First-principles data

Within DFT (r2SCAN), AgLaZnIn2 (I-4m2) is found to have a unit-cell volume of 239.6 Å³ and a number of atoms in the cell of 10.